Na3PtRh3O8 (R-3m) by DFT-r2SCAN → electron mass (in the ab plane) 1.4 m_e, electron mass (along c) 1.4 m_e
SrMg3Au (P21/m) by DFT-r2SCAN → elastic constant (C11) 60.9 GPa, elastic constant (C12) 19.2 GPa, elastic constant (C13) 29.3 GPa, elastic constant (C22) 55.2 GPa, elastic constant (C23) 28.9 GPa, elastic constant (C33) 71.1 GPa
monolayer SnSe on ZrC(100) by r2SCAN+rVV10 with HSE06 band edges (remark: the sheet didn't stay whole; this method failed a lab check: a barrier's change between two contacts, against spectra) → electron barrier 0.954 eV, hole barrier 0.591 eV
Ti₆Ni₅Ga intermetallic (No. 2), (1-22) surface plane by DFT-r2SCAN → surface energy 1.92 J/m²